Computed values

Compound, Space group, Theory, Result
Mg3Sn3S4Se2, No. 156, LDA, cell volume V (Z = 1) 250.4 Å³
Ge3Si3N8, P-6, LDA, cell volume V (14 atoms) 157.5 Å³
Be2Ga4Sn2SiO14, No. 1, HSE06, cell volume V (Z = 1) 220.8 Å³; volume per atom 9.600 Å³
RbTmSeS, R3m, r2SCAN+rVV10, "cell volume V (hexagonal axes, Z = 3) 330.7 Å³"
Pd5Sn, No. 155, r²SCAN, "cell volume V (hexagonal axes, Z = 3) 281.3 Å³"
Se (elemental selenium), No. 63, r2SCAN+D3(BJ), cell volume V (8 atoms) 234.1 Å³
WZ indium monophosphide, -, SevenNet-0 (machine-learned potential), cell volume V (Z = 2) 105.4 Å³
SrMnO3 (strontium manganese trioxide), No. 194, PBE, cell volume V (Z = 2) 127.7 Å³
Lu4CSe3, No. 65, PBEsol, cell volume V (Z = 2) 318.6 Å³
BaRhCu2, No. 166, MACE-MPA-0 (machine-learned potential), cell volume V (hexagonal axes) 270.9 Å³; number of formula units Z 3
wurtzite CdS, P63mc, revTPSS, cell volume V 103.0 Å³; number of formula units Z 2
Ti3Te, No. 221, r²SCAN, cell volume V 70.84 Å³; number of formula units Z 1